formula	space group	method	result
ZrNiCu2	No. 63	DFT (r2SCAN)	volume of the unit cell 223.7 Å³; number of formula units Z 4; volume per atom 13.98 Å³
MgFeGe	No. 129	DFT (r2SCAN)	volume of the unit cell 96.12 Å³; number of atoms in the cell 6